Simulation summary

formula & space group & case & experimental value & theory & remark & static dielectric constant κ \\
\hline
Ga1 N1 & - & (0001)-plane biaxial strain: -0.75% & unstrained Ga1 N1 (hexagonal, P63mc): static permittivity = 9 (298 K) & r²SCAN+D3(BJ)-ATM & - & 9.6 \\
ordered Zr0.5Hf0.5O2 & Cmmm, No. 65 & - & Zr0.5Hf0.5O2 (alloy, mixed orthorhombic/tetragonal): static permittivity = 61 (298 K, 10 nm ALD film, oxygen-deficient (0.1 s ozone dose), 1 kHz, zero bias, small-signal capacitance) & GGA-PBEsol & - & 30.3 \\
In5 S6 Tl1 & P21/m, No. 11 & - & - & r²SCAN+rVV10 & - & 20.3 \\
Al1 Cl3 N2 & P63mc, No. 186 & - & - & r²SCAN+D4 & - & 3.1 \\
Br1 F3 & P212121, No. 19 & - & - & r²SCAN+rVV10 & - & 10.2 \\
ScAlN2 & P3m1 & at 6 GPa & - & GGA-PBE & - & 11.4 \\
O7 V2 Zr1 & Pnnm, No. 58 & - & O7 V2 Zr1 (Pa-3): static permittivity = 15.8 (ceramic, 298 K, above 10 MHz, excluding ionic relaxation and grain-boundary polarisation) & r2SCAN meta-GGA & - & 15.8 \\
F1 H3 K4 & Pm-3m, No. 221 & - & - & GGA-PBEsol & - & 7.5 \\
gittinsite (CaZrSi2O7) & - & - & - & r2SCAN meta-GGA & - & 11.1 \\
Cl1 Rh1 Te1 & P63/mmc, No. 194 & - & - & r²SCAN+rVV10 & - & 12.4 \\
InGaAl2N4 & Pm & - & - & r2SCAN meta-GGA & - & 9.5 \\
Cl2 Zn1 & R-3m, No. 166 & - & - & r²SCAN+D3(BJ)-ATM & - & 8.6 \\
Bi2 F7 Rb1 & Pmmn, No. 59 & - & - & r2SCAN meta-GGA & - & 17.9 \\
Ge1 O8 Pb1 Si2 & C2/m, No. 12 & - & - & GGA-PBEsol & doubtful & 18.1 \\
Ca1 Ga2 S4 & Fddd, No. 70 & - & static permittivity = 15 (orthorhombic) & r2SCAN meta-GGA & - & 10.3 \\
LiAgCo2O4 & P63/mmc & - & - & r²SCAN+U & - & 11.6 \\